First-principles data

At the r2SCAN level, VCo₇ (space group Fm3̄m) shows a rigidity modulus of 104 GPa and a Young modulus of 262 GPa. According to r2SCAN+rVV10, Rb2ZnGeCl6 (space group R-3) has a distance to the convex hull of 40 meV atom⁻¹, a crystal binding energy relative to isolated atoms of 3.18 eV per atom and a density of 3.36 g/cc. At the r2SCAN level, AlSi₆ (space group Cmmm) shows a density of 2.36 g/cc, a signed distance to the hull of all other phases (positive above) of 27 meV atom⁻¹, a crystal binding energy relative to isolated atoms of 4.49 eV per atom and a DOS at the Fermi level of 0.08 per eV per atom. At the r2SCAN level, InGa₄ (space group I4/mmm) shows a mean Bader atomic volume of indium of 25.1 Å^3 and a mean Bader atomic volume of gallium of 19.2 Å^3. According to AM05, Sc₃Ir₂Sn₃ (space group P6̄2m) has a N(E) within ~0.2 eV of E_F of 0.350 states/eV per atom. According to the RPA on the spins' coupling (on r2SCAN+U's orbitals), SnVO₄ (space group Cmmm) (remark: too small to rank the orders) has an energy of antiparallel relative to parallel spins in the random phase approximation of 1 meV per magnetic atom. At the r2SCAN+rVV10 with HSE06 band edges level, Cd(101̄0) on top of CaTa₄O₁₁(101̄2) (remark: this method failed a lab check: a barrier's change between two metals on one substrate) shows a φ_Bn of 1.10 eV and a φ_Bp of 3.85 eV. At the r2SCAN level, Na₆BaO₄ (space group P4₂/nmc) shows an average Bader charge of Na of 0.83 e, an average Bader charge of Ba of 1.36 e and an average Bader charge of O of -1.58 e. At the r2SCAN+rVV10 shifted to the HSE06 gap level, KAmSiS4 (space group P21) shows a n_∞ of 2.17, an optical permittivity ε_opt of 4.69, an optical constant n at 589 nm of 2.43, a zero-frequency electronic birefringence Δn(0) of 0.158, a refractive-index anisotropy at 589 nm of 0.391 and an E_onset (direct absorption, α = 1/μm) of 2.14 eV. According to r2SCAN, Sc₃RuGa₂ (space group P4/mmm) has a rigidity modulus of 61.3 GPa, a Young modulus of 154 GPa, a Poisson's ratio of 0.25, a density of 5.82 g/cc, a hydrostatic bulk modulus of 103 GPa and an elastic anisotropy (universal index) of 0.47. According to vdW-DF2, CrMo3Ru2 (space group R-3m) (+1.2% biaxial strain in the (11-20) plane) has a calculated band gap of 0.00 eV. At the r2SCAN+SOC level, free holes in Sb₂OTe₂ (space group C2/m) (remark: The undoped crystal's own electrons and holes change the coefficient by 10 μV/K or more up to 10¹⁹ per cm³ at 300 K, up to 10²⁰ at 600 K and up to 10²⁰ at 900 K, and the second set's often at heavier doping and lower temperature too. Those values, of which some even have their sign reversed, hang on the gap, and on giving electrons and holes the same relaxation time. r2SCAN usually makes a gap too narrow. HSE06 gives these bands a gap of 0.35 eV) shows a peak thermoelectric power factor per relaxation time at 300 K of 18 ×10¹⁰ W/(m K² s), a peak thermoelectric power factor per relaxation time at 600 K of 29 ×10¹⁰ W/(m K² s) and a peak thermoelectric power factor per relaxation time at 900 K of 29 ×10¹⁰ W/(m K² s). At the r2SCAN level, Ti₇VN₈ (space group Fm3̄m) shows a mean atomic volume of 9.4 Å3/atom. At the HSE06 level, Tl on Hf's site in amorphous HfO2 (mean over sites) (remark: this method missed its lab check; a learned potential made the glass) shows a vertical charge transition level above the VBM, charge -1 to -2 of 5.35 eV, an E_C − E_t, vertical transition -1 → -2 of 0.27 eV, a vertical charge transition level above the VBM, charge -2 to -1 of 2.34 eV, an E_C − E_t, vertical transition -2 → -1 of 3.28 eV, a vertical charge transition level above the VBM, charge -2 to -3 of 4.47 eV and an E_C − E_t, vertical transition -2 → -3 of 1.15 eV. According to r2SCAN, Rh₂PtTi₂Al₂ (space group P2₁/m) (2 + 2 superlattice) has a density of 8.391 g/cc, an average distance from each atom to its closest neighbor of 2.547 Å, a length of lattice vector a of 7.276 Å, a b of 4.261 Å, a unit-cell parameter c of 7.464 Å and a conventional unit-cell parameter β of 109.7 degrees. According to r2SCAN+rVV10, Bi(0001) on SiGe(110) has a shortest film–substrate distance of 2.72 Å and an interfacial dipole of -0.988 eV. At the r2SCAN+SOC level, electrons in AgCuGa2Te2Se2 (space group C2) (remark: The undoped crystal's own electrons and holes change the coefficient by 10 μV/K or more up to 10¹⁸ per cm³ at 900 K, and the second set's often at heavier doping and lower temperature too. Those values hang on the gap, and on giving electrons and holes the same relaxation time. r2SCAN usually makes a gap too narrow. HSE06 gives these bands a gap of 1.07 eV) shows a peak thermoelectric power factor per relaxation time at 300 K of 1.8 ×10¹⁰ W/(m K² s), a peak thermoelectric power factor per relaxation time at 600 K of 6.7 ×10¹⁰ W/(m K² s) and a peak thermoelectric power factor per relaxation time at 900 K of 15 ×10¹⁰ W/(m K² s). At the r2SCAN level, ZrNiRhGa (space group I4̄m2) shows an electric field gradient (EFG) V_zz at zirconium nuclei of 0.97 ×10²¹ V/m², an asymmetry parameter η of the Zr EFG tensor of 0.00, an unsigned quadrupole coupling constant (QCC) of Zr of 4.12 MHz, a max. NQR freq. (Zr) of 1.24 MHz, an electric field gradient (EFG) V_zz at nickel nuclei of -5.04 ×10²¹ V/m² and an asymmetry parameter η of the Ni EFG tensor of 0.00. According to r2SCAN+rVV10, Cs₂Cu₂Sb₂Se₅ (space group P1̄) has a distance to the convex hull of 6 meV atom⁻¹, a crystal binding energy relative to isolated atoms of 3.29 eV per atom, a density of 5.16 g/cc and a formation enthalpy with spin-orbit coupling of -0.654 eV per atom. At the r2SCAN+rVV10 level, Nb(110) on RbMnF₃(110) (remark: this method failed a lab check: work of separation) shows a separation work of 1.03 J/m^2. At the r2SCAN level, FeTaF₆ (space group Fm3̄m) (remark: doubtful: the result may have an error that comes from the set-up or the analysis; without LO-TO splitting) shows a highest Γ-point phonon frequency of 541 1/cm. At the HSE06 level, In_Zn (site 1 of 3) in HgZn₂O₃ (space group Fdd2) (1 in 8) shows a calculated maximum gap around the Fermi energy of 0.391 eV and a calculated E_gap (HOMO-LUMO) of 0.000 eV. According to r2SCAN, Fe₃Ni (space group P4/mmm) has an interband contribution to ε_2 at 3 eV of 14 and an interband contribution to ε_2 at 5 eV of 5.7. At the HSE06+SOC level, AgInTe2 (space group Pna21) shows an a-axis Seebeck coefficient α_a (undoped, T = 600 K) of -459 μV K⁻¹, an a-axis Seebeck coefficient α_a (undoped, T = 900 K) of -310 μV K⁻¹, a Seebeck tensor component S_bb at 600 K without doping of -522 μV K⁻¹, a Seebeck tensor component S_bb at 900 K without doping of -345 μV K⁻¹, an intrinsic S_cc(600 K) of -570 μV K⁻¹ and an intrinsic S_cc(900 K) of -369 μV K⁻¹.